First-principles data

According to r²SCAN, CrAgGe2 (P1) has a volume of the unit cell of 448.6 Å³ and a number of atoms in the cell of 24. At the GGA-PBEsol level, KNaSe (F-43m) shows a volume of the unit cell (12 atoms) of 380.3 Å³. According to vdW-DF3-opt1, Au6ZnCu2 (P-1) has a volume of the unit cell (Z = 1) of 140.4 Å³ and a volume per atom of 15.61 Å³. According to LDA, Hg4SSeTe2 (P3m1) has a volume of the unit cell of 237.5 Å³, a number of formula units Z of 1 and a volume per atom of 29.69 Å³.